[DFT-r2SCAN] chalcopyrite AgAlS₂: unit-cell volume = 338.6 Å³, number of formula units Z = 4